Calculated properties

Compound	Space group	Theory	Shear elastic modulus [GPa]	Young's modulus [GPa]	Poisson's ratio	Mass per unit volume [g/cc]	Bulk modulus −V(∂P/∂V) [GPa]	Ranganathan–Ostoja-Starzewski anisotropy index
Sr3ZnGa	Cmcm	r²SCAN+rVV10	16.3	39.8	0.22	3.95	23.5	0.23